DFT results

SbAuPdSn in P3m1
functional: r²SCAN
volume of the unit cell: 87.37 Å³
number of atoms in the cell: 4

Ba<sub>3</sub>BeS<sub>4</sub> in I-43m
functional: r²SCAN
volume of the unit cell: 416.6 Å³
number of formula units Z: 2
volume per atom: 26.04 Å³

Sm2FeMoO6 in P21/c, #14
functional: r2SCAN+U
volume of the unit cell: 245.2 Å³
number of atoms in the cell: 20

La3FeO6 in Cmc21
functional: r²SCAN
volume of the unit cell (Z = 4): 634.0 Å³

Lu<sub>2</sub>O<sub>3</sub> in R-3c
functional: PET-MAD-S 1.6 (machine-learned potential)
unit cell volume (hexagonal axes): 405.7 Å³
number of atoms in the cell: 30
volume per atom: 13.52 Å³

SrZn<sub>2</sub>N<sub>2</sub> in P-3m1
functional: HSEsol
unit cell volume (Z = 1): 65.20 Å³

BAl3P3Sb in Amm2
functional: HSE
volume of the unit cell: 318.8 Å³
number of formula units Z: 2
volume per atom: 19.93 Å³

MnCr in P4/nmm
functional: MEAM (force field)
unit cell volume: 48.81 Å³
number of formula units Z: 2

Sr<sub>2</sub>Ir<sub>3</sub>Sb<sub>4</sub> in Fmmm
functional: r²SCAN
unit cell volume (36 atoms): 865.4 Å³

KPtAgH6 in P312
functional: r²SCAN
cell volume V (9 atoms): 119.3 Å³

TaSn2S2Se4 in P3m1
functional: rVV10
unit cell volume (Z = 1): 221.7 Å³
volume per atom: 24.64 Å³

Cs<sub>2</sub>Na<sub>2</sub>HgAs<sub>2</sub> in R-3m
functional: PET-OMat-S+D3(BJ) (machine-learned potential)
volume of the unit cell (hexagonal axes, 21 atoms): 783.0 Å³
volume per atom: 37.28 Å³

Sc<sub>4</sub>AsSb<sub>2</sub>Bi in P2/m
functional: SCAN+rVV10
unit cell volume: 193.2 Å³
number of formula units Z: 1

Ca<sub>2</sub>Pt<sub>3</sub>Cu in R-3m
functional: HSE
cell volume (hexagonal axes, Z = 3): 328.2 Å³

Ta<sub>2</sub>Nb<sub>2</sub>CN in P3m1
functional: PET-MAD-S 1.6 (machine-learned potential)
unit cell volume: 82.59 Å³
number of atoms in the cell: 6
volume per atom: 13.77 Å³

GaHf<sub>2</sub>SbO<sub>8</sub> in Immm
functional: r²SCAN
unit cell volume (Z = 2): 281.0 Å³
volume per atom: 11.71 Å³

Sm<sub>2</sub>Ti<sub>2</sub>O<sub>5</sub>S<sub>2</sub> in I4/mmm
functional: B3LYP
unit cell volume: 345.2 Å³
number of formula units Z: 2

γ-Ca2SiO4 in Pnma
functional: r²SCAN
conventional cell volume: 383.9 Å³
number of atoms in the cell: 28

Cu<sub>2</sub>HgSnSTe<sub>2</sub>Se in Cm
functional: PET-OMat-S (machine-learned potential)
cell volume V (16 atoms): 436.5 Å³
volume per atom: 27.28 Å³

TiW2O7 in Cmmm
functional: r2SCAN+U+rVV10
unit-cell volume: 251.6 Å³
number of atoms in the cell: 20

Zn<sub>4</sub>S<sub>3</sub>O in P-43m
functional: SevenNet-0 (machine-learned potential)
cell volume (8 atoms): 144.0 Å³

ceria (CeO<sub>2</sub>) in Fm-3m
functional: MACE-MPA-0 (machine-learned potential)
volume of the conventional unit cell: 162.9 Å³
number of atoms in the cell: 12

GaAl<sub>4</sub>PAs<sub>4</sub> in Imm2
functional: HSE
unit cell volume: 448.4 Å³
number of formula units Z: 2

TlLuS<sub>2</sub> in R-3m
functional: r2SCAN+rVV10
unit cell volume (hexagonal axes): 295.0 Å³
number of atoms in the cell: 12
volume per atom: 24.58 Å³